{"compound": "InZrCN", "space_group": "P4/mmm", "method": "PET-MAD-S 1.6 (machine-learned potential)", "volume of the unit cell [Å³]": 51.11, "number of atoms in the cell": 4, "volume per atom [Å³]": 12.78}
{"compound": "NbAl8", "space_group": "I4/mmm", "method": "optB86b-vdW", "cell volume [Å³]": 294.8, "number of formula units Z": 2}
{"compound": "Cu3IrGa8", "space_group": "Pm-3m", "method": "DFT (r2SCAN)", "unit cell volume (12 atoms) [Å³]": 193.7}
{"compound": "SiGe", "space_group": "Iba2", "method": "DFT (PBE)", "unit-cell volume [Å³]": 320.4, "number of formula units Z": 8}
{"compound": "YAlSi", "space_group": "Cmcm", "method": "optB86b-vdW", "volume of the conventional unit cell [Å³]": 234.1, "number of formula units Z": 4}
{"compound": "Sr2TaSnO6", "space_group": "P4/mmm", "method": "DFT (PBE)", "unit cell volume (10 atoms) [Å³]": 142.9}
{"compound": "antifluorite sodium selenide", "method": "r2SCAN+D4", "unit-cell volume (12 atoms) [Å³]": 309.6}
{"compound": "Cu2HgSnS2TeSe", "space_group": "Cm", "method": "HISS", "conventional cell volume (Z = 2) [Å³]": 386.7, "volume per atom [Å³]": 24.17}
{"compound": "Ac6PtI10", "space_group": "P-1", "method": "r2SCAN+rVV10", "cell volume (17 atoms) [Å³]": 778.6, "volume per atom [Å³]": 45.80}
{"compound": "zinc telluride (ZnTe)", "space_group": "F-43m", "method": "bond-order (force field)", "volume of the unit cell [Å³]": 219.1, "number of formula units Z": 4}
{"compound": "SnGe2S5", "space_group": "P41212", "method": "r2SCAN+rVV10", "cell volume V (Z = 8) [Å³]": 1580}
{"compound": "CaAlGe3", "space_group": "P-3m1", "method": "DFT (r2SCAN)", "unit cell volume [Å³]": 1797, "number of formula units Z": 16}